formula & space group & theory & remark & K$_{0}$ [GPa] \\
\hline
tetragonal KLiLaTaO$_{5}$ & P4/nmm & DFT-r2SCAN & - & 78 \\
tetragonal Ti$_{2}$CuAl & P4/mmm & EAM (force field) & doubtful: it relaxed to a cell whose proportions differ from the given one's by over 8% & 103 \\
monoclinic AmS$_{2}$Cl$_{2}$ & C2/m & r2SCAN+rVV10 & - & 17 \\
tetragonal Zr$_{5}$SnSi$_{2}$ & I4/mcm & DFT-r2SCAN & - & 123 \\